DFT results

crystal & space group & system & theory & E$_{surf}$ [J m-2] \\
\hline
Sc2NH & P3m1 & (0001) surface & PBEsol & 1.00 \\
SrGa$_2$As$_2$O$_7$ & No. 62 & (010) surface & r2SCAN & 0.52 \\
strontium yttrium oxide SrY$_2$O & No. 166 & (11$\bar{2}$6) surface & r2SCAN & 0.49 \\
Y2C2Te & C2/c & (101) surface & r2SCAN+rVV10 & 0.78 \\